- cubic RbCuSi2 (space group #227): DFT-r2SCAN net moment 0.00 μB/formula unit
- monoclinic Li4AgCl5 (space group #4): DFT-r2SCAN net moment 0.00 μB/formula unit